orthorhombic Y₂GaSe (space group Cmcm), temperature: 300, grain: 20, mass of: Se, mass: 200.6 by Boltzmann equation in the hybrid HSE06, with Se's mass set to 200.6 (remark: without scattering by electrons; metallic, and in good metals electrons carry most of the heat; the lattice part leaves out scattering by electrons, so may be too high) => lattice thermal conductivity along the b axis at 300 K from the Boltzmann transport equation in HSE06 with the atomic mass of one element changed 4.44 W m-1 K-1, c-axis κL at 300 K (HSE06, phonon BTE, one element's mass modified) 12.26 W m-1 K-1, direction-averaged κL (20 nm grains, 300 K, HSE06 phonon BTE, one element's mass modified) 3.76 W m-1 K-1
monoclinic C₁₄H₁₅BrN₂O (space group P2₁) by r2SCAN + SOC => energy separation of the spin-split valence bands 1 meV, conduction-band spin splitting 0.00 meV
monoclinic Ra₂Cu₂NpSe₅ (space group C2/m) by r2SCAN+rVV10 => electron mass parallel to the b-axis 2.4 m₀
monoclinic TaNbV₃ (space group Cm), at 12 gigapascals by r2SCAN => lowest Γ-point phonon frequency excluding acoustic modes (imaginary reported as negative) 139.0 cm^-1
tetragonal ordered PdGe₀.₅Si₀.₅ (space group P4mm) by r2SCAN => volume 15.0 Å³/atom
tetragonal NiPd₄Ag (space group P4/mmm) by r2SCAN => mass density 11.2 g/cm3
La3Al3Sn2 (space group Cmcm) by r2SCAN => ε″ (interband, 3 eV) 14, ε″ (interband, 5 eV) 8.3
triclinic Ba₂NiTe₄O₁₀Cl₂ (space group P-1) by r2SCAN+U => pressure derivative of the band gap -28.4 meV/GPa, calculated ∂Eg/∂(ln V) 1.06 eV, calculated volume deformation potential of the minimum direct band gap 0.98 eV, fractional change in magnetic moment per fractional change in volume -0.03, B 37.4 GPa